Calculated properties

Formula  Symmetry  Theory  Remark  Result
ZrCrSe3F  P2_1/m  r2SCAN+rVV10  -  cell volume V (Z = 2) 265.9 Å³
HfTe3  P2_1/m  r2SCAN+rVV10  -  unit cell volume 232.9 Å³; number of formula units Z 2; volume per atom 29.11 Å³
RbPSe6  Pca2_1  PBE0  -  cell volume (Z = 4) 1016 Å³; volume per atom 31.74 Å³
anatase HfO2  -  BEEF-vdW  -  unit cell volume 170.6 Å³; number of atoms in the cell 12
CoFeB2  I-4m2  r2SCAN meta-GGA  -  volume of the unit cell 125.6 Å³; number of atoms in the cell 16; volume per atom 7.850 Å³
HfZnTl2S4  C2/m  DFT (PBE)  -  unit-cell volume 379.3 Å³; number of formula units Z 2
Co4NbTi  F-43m  MACE-MPA-0 (machine-learned potential)  -  unit cell volume 303.9 Å³; number of atoms in the cell 24
TiHf2Mg  P4/mmm  WC  -  unit-cell volume (Z = 1) 82.13 Å³
In5P3As2  Cm  PET-MAD-S 1.6 (machine-learned potential)  -  unit cell volume (20 atoms) 535.3 Å³
Al2PAs  P-4m2  r2SCAN meta-GGA  -  unit cell volume 86.54 Å³; number of formula units Z 1
cubic CaSiO3 perovskite  -  HSE06 hybrid DFT  -  unit-cell volume (Z = 1) 45.40 Å³; volume per atom 9.079 Å³
YSi2TaO8  I-4  DFT-LDA  -  conventional cell volume 231.5 Å³; number of atoms in the cell 24
AuGe2Se2  C2/m  r2SCAN+rVV10  -  unit-cell volume (20 atoms) 456.2 Å³
Ga2Bi5ScO2  I4/mmm  HSE06 hybrid DFT  -  unit cell volume 477.9 Å³; number of formula units Z 2
Ag3PTe4  Pmn2_1  r2SCAN+rVV10  -  conventional cell volume (16 atoms) 475.2 Å³
CsCl-type AgY  -  r2SCAN meta-GGA  -  unit cell volume (Z = 1) 47.63 Å³
Ga2InAu2  P6_3/mmc  PET-OMAD-S (machine-learned potential)  -  unit cell volume 198.6 Å³; number of atoms in the cell 10
rock-salt AgBr  Fm-3m  r2SCAN meta-GGA  -  volume of the conventional unit cell 193.4 Å³; number of atoms in the cell 8; volume per atom 24.17 Å³
NiTeO3  Pnma  HSEsol  -  conventional cell volume (Z = 4) 224.0 Å³
Mo6Al7  R-3m  EAM (force field)  doubtful: it relaxed to a cell whose proportions differ from the given one's by over 8%  unit-cell volume (hexagonal axes) 633.1 Å³; number of formula units Z 3
ZnCdSn2O4  P4/mmm  DFT (PBEsol)  -  volume of the unit cell 110.8 Å³; number of formula units Z 1
WRhPt  Imm2  r2SCAN+SOC  -  conventional cell volume 88.34 Å³; number of formula units Z 2; volume per atom 14.72 Å³
MoK3O4  I-43m  r2SCAN meta-GGA  -  unit cell volume 291.7 Å³; number of atoms in the cell 16; volume per atom 18.23 Å³
InBaSb  Pnma  r2SCAN+D3(BJ)-ATM  -  conventional cell volume 437.4 Å³; number of formula units Z 4; volume per atom 36.45 Å³
GaCsBr4  Pnma  r2SCAN meta-GGA  -  cell volume 935.2 Å³; number of formula units Z 4
PtPdSi2  P21/m  DFT-LDA  -  cell volume (8 atoms) 116.5 Å³
TiHf3N4  Pm-3m  r2SCAN meta-GGA  -  unit-cell volume 88.69 Å³; number of atoms in the cell 8
Ge5SnS5Se  P3m1  r2SCAN meta-GGA  doubtful: it relaxed to a cell whose proportions differ from the given one's by over 8%  volume of the conventional unit cell (12 atoms) 272.2 Å³; volume per atom 22.69 Å³
VOF  P2_1/c  r2SCAN+U  -  unit cell volume (12 atoms) 132.4 Å³
YSI  Pmmn  SevenNet-0+D3(BJ) (machine-learned potential)  -  unit cell volume (Z = 2) 200.4 Å³; volume per atom 33.40 Å³
chalcopyrite CuAlSe2  I-42d  r2SCANh  -  volume of the conventional unit cell 345.4 Å³; number of formula units Z 4
AuLaSb  P-6m2  r2SCAN meta-GGA  -  unit cell volume (6 atoms) 164.1 Å³